Formula; Space group; Functional; Result; experimental value
rock-salt SnTe; Fm-3m; r2SCAN; "density 6.33 g/cm³; cohesive energy 3.03 eV/atom"; density 6.51 g/cm³ (NaCl structure), cohesive energy 568 kJ/mol (heats of formation)
Pr2O2Te (praseodymium oxytelluride); I4/mmm; r2SCAN+rVV10; "shear modulus 40 GPa; Young's modulus 102 GPa"; -